Task: estimate the VASP (PBE) result for the (Mg, P) pair in the Al2Ga34N36 host.
Answer: defect level position above E_v 0.6151 eV, temperature position of the DLTS peak 306 K, E_em 2.60 eV and C_n,rad 1.23 10⁻¹³ cm³/s

Q: What does VASP (PBE) give for cadmium in Al10Ga26N36?
A: The defect level position above E_v is 0.5102 eV, the decimal logarithm of the coefficient of hole capture is -7.36 cm³/s, the temperature position of the DLTS peak is 262 K and the C_n,rad is 1.52 10⁻¹³ cm³/s.